| Formula | Space group | Method | Remark | Result |
|---|---|---|---|---|
| CoAu2CuSn2 | Immm | PET-OMat-S (machine-learned potential) | not the ground state | volume of the unit cell (12 atoms) 218.0 Å³ |
| Y4CI5 | C2/m | r2SCAN+rVV10 | - | volume of the unit cell 607.8 Å³; number of atoms in the cell 20 |
| MnFe2Cl7 | P1 | r2SCAN+rVV10 | - | volume of the unit cell 422.4 Å³; number of formula units Z 2 |
| LaTi2InC | P4/mmm | PET-OMat-S (machine-learned potential) | - | volume of the unit cell 99.48 Å³; number of formula units Z 1 |